According to DFT (LDA), t-hafnium oxide has a unit cell volume of 63.52 Å³ and a number of formula units Z of 2. At the PET-OMat-S (machine-learned potential) level, monoclinic PtNiGeSi [Pm] shows a unit cell volume (8 atoms) of 115.7 Å³. According to DFT-r2SCAN, tetragonal Cs2PbGe [I-4c2] has a unit cell volume of 2836 Å³ and a number of formula units Z of 16. According to r2SCAN+U+rVV10, tetragonal MoO(AsO4) [P4/n] has a unit cell volume of 166.0 Å³ and a number of atoms in the cell of 14. According to DFT-PBEsol, monoclinic TiTaO4 [P2/c] has a unit cell volume of 132.2 Å³, a number of formula units Z of 2 and a volume per atom of 11.01 Å³. According to DFT-PBEsol, trigonal Ru4PtNi [P3m1] has a unit cell volume (Z = 1) of 79.39 Å³ and a volume per atom of 13.23 Å³. At the MACE-MPA-0 (machine-learned potential) level, orthorhombic Pb2PTaO6 [Amm2] shows a unit cell volume of 306.1 Å³ and a number of formula units Z of 2. At the DFT-PBEsol level, tetragonal lithium calcium germanate [I-42m] shows a unit cell volume (Z = 2) of 172.2 Å³. At the MACE-MPA-0 (machine-learned potential) level, B2 NbRu [Pm-3m] shows a unit cell volume of 32.27 Å³, a number of formula units Z of 1 and a volume per atom of 16.14 Å³. According to DFT-r2SCAN, wurtzite magnesium telluride has a unit cell volume (Z = 2) of 134.9 Å³. At the rev-vdW-DF2 level, SnPt3S8 [C2/m] shows a unit cell volume (Z = 2) of 469.0 Å³. According to r2SCAN+D3(BJ)-ATM, monoclinic InGaSTe2 [Cc] has a unit cell volume (Z = 4) of 621.9 Å³. At the DFT-PBEsol level, hexagonal Hf4AsSe3 [P-6m2] shows a unit cell volume of 151.2 Å³, a number of atoms in the cell of 8 and a volume per atom of 18.90 Å³. At the MACE-MPA-0 (machine-learned potential) level, hexagonal AuNiIn [P63/mmc] shows a unit cell volume (6 atoms) of 98.98 Å³. At the optB88-vdW level, monoclinic Na6ZnSn2 [C2/m] shows a unit cell volume (Z = 2) of 506.8 Å³. According to DFT-r2SCAN, rhombohedral K5AuAs2 [R-3m] has a unit cell volume (hexagonal axes, 24 atoms) of 764.5 Å³ and a volume per atom of 31.85 Å³. According to PET-MAD-S 1.6 (machine-learned potential), tetragonal ordered Ba0.5Sr0.5Cl2 [P4/mmm] has a unit cell volume of 183.9 Å³, a number of atoms in the cell of 6 and a volume per atom of 30.66 Å³. At the r2SCAN+rVV10 level, RbYMnTe3 [Cmcm] shows a unit cell volume of 822.5 Å³ and a number of atoms in the cell of 24. According to DFT-r2SCAN, tetragonal Sc2BiO [P4/nmm] has a unit cell volume (Z = 2) of 161.2 Å³ and a volume per atom of 20.15 Å³. According to r2SCAN+U, triclinic MgV2Si4O10(OH)F [P1] has a unit cell volume (Z = 1) of 232.6 Å³. At the SevenNet-0 (machine-learned potential) level, trigonal LiNaHgF6 [P312] (remark: doubtful: it relaxed to a cell whose proportions differ from the given one's by over 8%) shows a unit cell volume (Z = 1) of 119.5 Å³. According to DFT-r2SCAN, monoclinic SrP7 [P21/c] has a unit cell volume (Z = 4) of 706.2 Å³. According to DFT-r2SCAN, orthorhombic Ag2SiS2Te [Imm2] has a unit cell volume of 293.1 Å³ and a number of atoms in the cell of 12. At the DFT-r2SCAN level, monoclinic PaNbO5 [C2/m] shows a unit cell volume of 453.0 Å³ and a number of atoms in the cell of 28. According to DFT-r2SCAN, hexagonal Hf3Cu4Si2 [P-62m] has a unit cell volume of 134.2 Å³, a number of atoms in the cell of 9 and a volume per atom of 14.91 Å³. According to PET-OMat-S (machine-learned potential), cubic Pu4BiPb3 [Pm-3m] (remark: not the ground state) has a unit cell volume of 264.2 Å³ and a number of formula units Z of 1. At the DFT-r2SCAN level, monoclinic Na7BiMg2HgTeO12 [C2] shows a unit cell volume of 576.5 Å³, a number of formula units Z of 2 and a volume per atom of 12.01 Å³. According to r2SCAN+rVV10, tetragonal Ni8Bi8SI [P4] has a unit cell volume (Z = 1) of 400.1 Å³. At the SevenNet-l3i5 (machine-learned potential) level, TiNb2Mo9 [Immm] shows a unit cell volume (24 atoms) of 389.2 Å³. At the DFT-PBE level, rhombohedral ordered W0.25Mo0.75 [R-3m] shows a unit cell volume (hexagonal axes, 12 atoms) of 190.8 Å³. At the DFT-r2SCAN level, tetragonal Zr3SiO8 [I-42m] shows a unit cell volume (Z = 2) of 257.8 Å³ and a volume per atom of 10.74 Å³. At the DFT-r2SCAN level, hexagonal TiPdZn [P-62m] shows a unit cell volume of 134.3 Å³ and a number of atoms in the cell of 9.